Computed values

cubic WFe$_{4}$Al (No. 216), Ga substitutional on Al (Ga$_{\mathrm{Al}}$), on 1 of 4 sublattice sites by v2-sregTM => density of states within about 0.4 eV of the Fermi level 0.797 states/eV per atom, spin polarisation near the Fermi level -6.23 %, net spin moment of the cell 26.18 μB, largest spin moment on one atom 1.822 μB
CeAs5 (P21/m), at 3 GPa by PBEsol => density of states within about 0.4 eV of the Fermi level 1.561 states/eV per atom, largest spin moment on one atom 0.271 μB
Hf2Zr2RuRh3 (Amm2), 1 + 1 superlattice by r²SCAN+D3(BJ) => density of states within about 0.4 eV of the Fermi level 0.426 states/eV per atom
Cu3AuAg6 (C2) by PBEsol (remark: doubtful: the k-mesh, or the interpolation on it, may be too coarse) => density of states within about 0.4 eV of the Fermi level 0.270 states/eV per atom
hexagonal CoFe (No. 187), Mn substitutional on Fe (Mn$_{\mathrm{Fe}}$), on 1 of 18 sublattice sites by r²SCAN => density of states within about 0.4 eV of the Fermi level 0.985 states/eV per atom, spin polarisation near the Fermi level -73.04 %, net spin moment of the cell 81.59 μB, largest spin moment on one atom 3.319 μB
orthorhombic Y$_{2}$Ir$_{4}$NiGa$_{3}$ (No. 21), Fe substitutional on Ir (Fe$_{\mathrm{Ir}}$) (site 1 of 3), on 1 of 12 sublattice sites by PBEsol => density of states within about 0.4 eV of the Fermi level 0.676 states/eV per atom, spin polarisation near the Fermi level -4.69 %, net spin moment of the cell 1.96 μB, largest spin moment on one atom 2.230 μB
FeCo8Ni3 (P-31m) by r²SCAN+rVV10 => density of states within about 0.4 eV of the Fermi level 0.777 states/eV per atom, spin polarisation near the Fermi level -65.60 %, largest spin moment on one atom 2.844 μB
MgTi (P4/nmm), Mn substituting for Mg, 1 in 18 by r²SCAN => density of states within about 0.4 eV of the Fermi level 0.610 states/eV per atom, spin polarisation near the Fermi level -9.32 %, largest spin moment on one atom 4.250 μB